First-principles data

[HSE06] hexagonal CsLa2O4Rb in No. 187: volume = 20.4 Å³/atom
[r²SCAN] orthorhombic Co2CrOs in No. 63: reflectance (450 nm) = 68 %, reflectance (550 nm) = 69 %, reflectance (633 nm) = 68 %, reflectance (650 nm) = 68 %
[r²SCAN with HSE06 band edges] monoclinic F13Hf2Na5 in No. 12, Ta_Hf: emission width at 300 K (hole capture at charge 0) = 0.81 eV
[r²SCAN+rVV10] rhombohedral Cl20Cs3MnZr7 in No. 167: gap slope with pressure = 15.4 meV/GPa, calculated gap slope with log volume = -0.33 eV, calculated least direct gap slope with log volume = -0.33 eV, hydrostatic bulk modulus = 21.7 GPa
[r²SCAN] orthorhombic FeRbS3U in No. 63: plasma frequency = 1.53 eV, rms Fermi velocity = 2.59 ×10⁵ m/s, resistivity times mean free path = 56.6 ×10⁻¹⁶ Ω m², lowest plasma frequency = 0.14 eV, highest plasma frequency = 1.91 eV, resistivity times mean free path along best axis = 34.8 ×10⁻¹⁶ Ω m²
[r²SCAN with HSE06 band edges] triclinic Li2W2O7 (lithium ditungstate) in No. 2, Ta_W, 2i position, fractional coordinates 0.19, 0.95, 0.84 (remark: further charges may be stable): transition level above valence band (+2/+1) = 0.72 eV, transition level below conduction band (+2/+1) = 4.39 eV, transition level above valence band (+1/-1) = 1.34 eV, transition level below conduction band (+1/-1) = 3.77 eV
[r²SCAN] monoclinic Ga3La2Rh in No. 8: elastic constant (C11) = 84.8 GPa, elastic constant (C12) = 61.1 GPa, elastic constant (C13) = 47.7 GPa, elastic constant (C22) = 130 GPa, elastic constant (C23) = 61.9 GPa, elastic constant (C33) = 112 GPa
[r²SCAN with spin–orbit coupling] cubic AlBa2O6Sb in No. 225, negative charge carriers (e⁻): highest power factor over relaxation time (300 K) = 2.2 ×10¹⁰ W/(m K² s), highest power factor over relaxation time (600 K) = 6.0 ×10¹⁰ W/(m K² s), highest power factor over relaxation time (900 K) = 11 ×10¹⁰ W/(m K² s)
[r²SCAN] rhombohedral ordered Hf0.5Zr0.5N in No. 166: mean Bader basin volume (Hf) = 10.8 Å³, mean Bader basin volume (Zr) = 11.8 Å³, mean Bader basin volume (N) = 12.3 Å³
[r²SCAN] tetragonal Mo3Nb2Ta in No. 123: density = 10.88 g/cm³, mean distance to the nearest neighbour = 2.785 Å, lattice constant a = 3.217 Å, lattice constant c = 9.653 Å, mean distance from the Nb site to its 8 nearest neighbours = 2.786 Å
[r²SCAN] β-MgPd3: field gradient Vzz (Mg) = 0.00 ×10²¹ V/m², field gradient Vzz (Pd) = -4.35 ×10²¹ V/m², field gradient's asymmetry (Pd) = 0.00, quadrupole coupling size (Pd) = 69.4 MHz, highest NQR line (Pd) = 20.8 MHz
[G0W0 from r²SCAN (with r²SCAN's spin-orbit coupling added)] triclinic ReSeS (rhenium sulfide selenide) in No. 2: calculated least direct gap by G0W0 with spin-orbit coupling = 1.58 eV, calculated excess of the least direct gap over the band gap by G0W0 with spin-orbit coupling = 0.00 eV
[r²SCAN+U] pyrochlore Lu2Mn2O7, temp. 600 K: frequency below which heat is carried (50%) = 63 cm-1, frequency below which heat is carried (90%) = 360 cm-1
[r²SCAN+rVV10] Sr2B2O5(001) [P21/c] with a NaCl(110) [Fm-3m] overlayer: work of separation = 0.842 J/m², shortest distance across = 2.21 Å, interface dipole = 0.255 eV
[GAM] rhombohedral Ru4ScZr3 in No. 166, Mg_Sc, substituted fraction x = 1/4 (remark: doubtful: it includes the strain energy of another functional's geometry): substitution energy = 1.20 eV
[r²SCAN+U] cubic LaO6PuRb2 in No. 225: net moment = 0.00 μB/atom
[r²SCAN shifted to the HSE06 gap] orthorhombic Ca2O5PdSr in No. 71: calculated onset above band gap = 0.31 eV, onset of direct absorption at 10 per μm = 2.62 eV, direct absorption at 589 nm = 2.5 per μm, efficiency of an ideal solar cell 0.5 μm thick by direct absorption = 21.1 %
[r²SCAN+U] monoclinic O12V5 in No. 5: energy of formation = -2.28 eV/atom
[r²SCAN] trigonal F9Li2Rb3Zn in No. 164: electrons per atom (filled shells, Rb 4p) = 6.0, band centre from the Fermi level (filled shells, Rb 4p) = -6.62 eV, electrons per atom (filled shells, Zn 3d) = 9.6, band centre from the Fermi level (filled shells, Zn 3d) = -5.59 eV, electrons per atom (filled shells, F 2p) = 5.7, band centre from the Fermi level (filled shells, F 2p) = -1.43 eV
[MACE-MPA-0 (machine-learned potential)] monoclinic Al8C2OS7 in No. 8, (010) biaxial strain, ε = -1.5%: volume = 18.6 Å³/atom
[r²SCAN with HSE06's shift] glassy antimony-tellurium-sulfur (59 at.% Sb, 30 at.% Te and 11 at.% S) (remark: a learned potential made the glass; this method failed a lab check: Tauc gap, between like materials): calculated Tauc gap = 0.363 eV
[r²SCAN] rhombohedral MgNi8Sc3 in No. 160: volume = 13.2 Å³/atom
[r²SCAN with spin–orbit coupling] monoclinic CrO4Ti in No. 12: magnetic anisotropy constant = 0.20 MJ/m³, magnetic anisotropy energy = 0.086 meV per magnetic atom, magnetic anisotropy field = 1.5 T, magnetic hardness parameter = 1.48, bound on the energy product = 23 kJ/m³, spin magnetisation = 0.34 T
[r²SCAN+rVV10] glassy indium-germanium-tellurium (12 at.% In, 11 at.% Ge and 77 at.% Te) (remark: a learned potential made the glass; this method failed its lab check; its conductivities tend to be low): Allen-Feldman thermal conductivity (600 K) = 0.136 W/(m K)